First-principles data

When TiTaO4 in P2_1/c is calculated with SevenNet-0 (machine-learned potential), the unit cell volume (Z = 2) is 138.5 Å³.
When wolframite InTaO4 in P2/c is calculated with LDA, the volume of the conventional unit cell is 141.0 Å³ and the number of atoms in the cell is 12.
We ran LDA on Ga2AlBAs4 in R3m and found that its cell volume V (hexagonal axes) is 479.5 Å³ and its number of formula units Z is 3.
When Ag2CdGeSe2Te2 in P1 is calculated with GGA-PBEsol, the cell volume V is 459.4 Å³, the number of formula units Z is 2 and the volume per atom is 28.72 Å³.
We ran MACE-MPA-0 (machine-learned potential) on LaYO3 in P2_1/m and found that its unit cell volume (Z = 2) is 152.3 Å³ and its volume per atom is 15.23 Å³.
We ran r²SCAN on Cu5Si3 in P-3m1 and found that its unit cell volume is 1081 Å³ and its number of formula units Z is 10.
When SrRh2O6 in P-31m is calculated with r2SCAN-L (remark: doubtful), the cell volume V (9 atoms) is 124.3 Å³.
We ran r2SCAN+rVV10 on C15H10Cl4N2O5 in P-1 and found that its cell volume V (72 atoms) is 817.2 Å³.
When NbTa2C3 in P-3m1 is calculated with GGA-PBE, the volume of the unit cell is 67.39 Å³, the number of formula units Z is 1 and the volume per atom is 11.23 Å³.
When LaIr in Cmcm is calculated with GGA-PBE, the cell volume (8 atoms) is 194.1 Å³.
When beta-NbPt3 is calculated with r2SCAN+rVV10, the conventional cell volume is 247.8 Å³ and the number of formula units Z is 4.
We ran MACE-MPA-0 (machine-learned potential) on LiSc2NbO6 in R3 and found that its volume of the unit cell (hexagonal axes) is 360.3 Å³, its number of formula units Z is 3 and its volume per atom is 12.01 Å³.
We ran SevenNet-0+D3(BJ) (machine-learned potential) on ordered In0.2Ga0.4Al0.4P0.6Sb0.4 in C2 and found that its unit cell volume is 968.2 Å³ and its number of atoms in the cell is 40.
We ran HSEsol on Li2Ti3Pt2AuIn3 in I-4m2 and found that its volume of the unit cell is 365.6 Å³, its number of atoms in the cell is 22 and its volume per atom is 16.62 Å³.
We ran r²SCAN on Hg2BeTe3 in P3m1 and found that its unit cell volume (6 atoms) is 186.3 Å³ and its volume per atom is 31.04 Å³.
When FeAlTiO5 in Cmc2_1 is calculated with PBE+U, the conventional cell volume is 355.8 Å³, the number of atoms in the cell is 32 and the volume per atom is 11.12 Å³.